DFT results

According to HSE06 with r2SCAN's spin-orbit shift, the 2D heterostructure BiBrTe/GaS has a calculated energy gap of GaS of 3.30 eV and a calculated energy gap of BiBrTe of 1.41 eV.

According to HSE06 with r2SCAN's spin-orbit shift, the 2D heterostructure BiClTe/SnSb2Te4 has a calculated energy gap of SnSb2Te4 of 0.585 eV and a calculated energy gap of BiClTe of 1.54 eV.

At the HSE06 with r2SCAN's spin-orbit shift level, the 2D heterostructure BiTeBr/HgI2 shows a calculated energy gap of HgI2 of 2.56 eV and a calculated energy gap of BiTeBr of 1.41 eV.

At the HSE06 with r2SCAN's spin-orbit shift level, the 2D heterostructure PtTe2/HfNI shows a calculated energy gap of HfNI of 1.37 eV and a calculated energy gap of PtTe2 of 0.646 eV.

According to HSE06 with r2SCAN's spin-orbit shift, the 2D heterostructure W0.5Mo0.5S2/ZrS2 has a calculated energy gap of ZrS2 of 1.98 eV and a calculated energy gap of W0.5Mo0.5S2 of 2.05 eV.

At the HSE06 with r2SCAN's spin-orbit shift level, the 2D heterostructure PtSTe/ZrS2 (remark: unreliable, as it has next to no gap) shows a calculated energy gap of ZrS2 of 1.981 eV and a calculated energy gap of PtSTe of 1.230 eV.

According to HSE06 with r2SCAN's spin-orbit shift, the 2D heterostructure LaOCl/WSe2 has a calculated energy gap of WSe2 of 1.72 eV and a calculated energy gap of LaOCl of 5.90 eV.

According to HSE06 with r2SCAN's spin-orbit shift, In2Se3-oct on Cu2WS4 has a calculated energy gap of Cu2WS4 of 2.485 eV and a calculated energy gap of In2Se3-oct of 1.504 eV.

At the HSE06 with r2SCAN's spin-orbit shift level, the 2D heterostructure CH/GaGeTe shows a calculated energy gap of GaGeTe of 1.58 eV and a calculated energy gap of CH of 4.32 eV.

According to HSE06 with r2SCAN's spin-orbit shift, ZrNBr on MoSi2N4 has a calculated energy gap of MoSi2N4 of 2.40 eV and a calculated energy gap of ZrNBr of 2.58 eV.

At the HSE06 with r2SCAN's spin-orbit shift level, WTeSe on WS2 shows a calculated energy gap of WS2 of 2.044 eV and a calculated energy gap of WTeSe of 1.493 eV.

According to HSE06 with r2SCAN's spin-orbit shift, the 2D heterostructure In2Se3-tet/WTeSe has a calculated energy gap of WTeSe of 1.49 eV and a calculated energy gap of In2Se3-tet of 1.50 eV.

At the HSE06 with r2SCAN's spin-orbit shift level, the 2D heterostructure PtSTe/SnSe2 (remark: unreliable, as it has next to no gap) shows a calculated energy gap of SnSe2 of 1.45 eV and a calculated energy gap of PtSTe of 1.23 eV.

According to HSE06 with r2SCAN's spin-orbit shift, the 2D heterostructure MoSe2/HfS3 has a calculated energy gap of HfS3 of 1.94 eV and a calculated energy gap of MoSe2 of 1.79 eV.